At the DFT (r2SCAN) level, ThHg$_3$ [No. 194] shows a volume of the conventional unit cell (Z = 2) of 199.0 Å³ and a volume per atom of 24.87 Å³.

According to rev-vdW-DF2, HfSeTe [No. 187] has a volume of the conventional unit cell of 163.8 Å³, a number of formula units Z of 2 and a volume per atom of 27.31 Å³.

According to DFT (r2SCAN), NbMoN$_2$ [No. 51] has a volume of the conventional unit cell (Z = 2) of 83.25 Å³ and a volume per atom of 10.41 Å³.

At the HSEsol level, CsTmCdTe$_3$ [No. 63] shows a volume of the conventional unit cell (Z = 4) of 865.9 Å³ and a volume per atom of 36.08 Å³.

At the MACE-MPA-0 (machine-learned potential) level, Pb$_3$Hg$_2$Se$_5$ [No. 166] shows a volume of the conventional unit cell (hexagonal axes, Z = 3) of 832.0 Å³ and a volume per atom of 27.73 Å³.

At the MACE-MPA-0+D3(BJ) (machine-learned potential) level, MgIn$_2$SiO$_6$ [No. 146] shows a volume of the conventional unit cell (hexagonal axes) of 315.9 Å³ and a number of formula units Z of 3.

According to rSCAN, TiCu$_2$Al$_3$ [No. 123] has a volume of the conventional unit cell of 83.61 Å³ and a number of formula units Z of 1.

At the PET-OMAD-S (machine-learned potential) level, HfTaSi [No. 69] shows a volume of the conventional unit cell of 418.2 Å³, a number of formula units Z of 8 and a volume per atom of 17.43 Å³.

According to DFT (PBE), Ga3PSb2 [I-4m2] has a volume of the conventional unit cell (12 atoms) of 327.4 Å³.

At the MACE-MPA-0 (machine-learned potential) level, LaLuTa$_2$O$_8$ [No. 3] shows a volume of the conventional unit cell of 159.2 Å³ and a number of formula units Z of 1.

According to DFT (PBEsol), Ag4Ge2TeS5 [Cm] has a volume of the conventional unit cell of 549.7 Å³ and a number of atoms in the cell of 24.

According to PET-OMAD-S (machine-learned potential), Mg$_2$CdBN$_3$ [No. 194] has a volume of the conventional unit cell of 190.0 Å³, a number of formula units Z of 2 and a volume per atom of 13.57 Å³.

At the SevenNet-l3i5 (machine-learned potential) level, rock-salt ScS [Fm-3m] shows a volume of the conventional unit cell of 142.5 Å³ and a number of formula units Z of 4.

At the DFT (PBEsol) level, TiVSi [No. 129] shows a volume of the conventional unit cell of 85.03 Å³, a number of atoms in the cell of 6 and a volume per atom of 14.17 Å³.

According to DFT (r2SCAN), Nb$_6$Mo$_5$Pd [No. 71] has a volume of the conventional unit cell (Z = 2) of 399.6 Å³.

According to r2SCAN+rVV10, zinc-blende ZnSe [F-43m] has a volume of the conventional unit cell of 179.4 Å³ and a number of formula units Z of 4.

At the r2SCAN+rVV10 level, Li$_3$Be$_2$I$_7$ [No. 5] shows a volume of the conventional unit cell of 771.1 Å³ and a number of formula units Z of 2.

At the r2SCAN+rVV10 level, CrWO4 [C2/m] shows a volume of the conventional unit cell (Z = 4) of 248.9 Å³.

At the DFT (PBE) level, rock-salt CaO [Fm-3m] shows a volume of the conventional unit cell (8 atoms) of 113.1 Å³.

According to DFT (PBEsol), Ta$_4$WC$_2$N$_3$ [No. 156] has a volume of the conventional unit cell (10 atoms) of 107.0 Å³.

At the DFT (PBE) level, IrCuAl$_2$ [No. 123] shows a volume of the conventional unit cell (4 atoms) of 54.33 Å³ and a volume per atom of 13.58 Å³.

At the DFT (r2SCAN) level, MgTaNi$_4$ [No. 216] shows a volume of the conventional unit cell of 299.5 Å³, a number of atoms in the cell of 24 and a volume per atom of 12.48 Å³.

At the DFT (r2SCAN) level, Rh$_3$Ge$_4$ [No. 62] shows a volume of the conventional unit cell of 438.5 Å³ and a number of atoms in the cell of 28.

According to r2SCAN+SOC, PdIn [No. 198] has a volume of the conventional unit cell (8 atoms) of 142.8 Å³.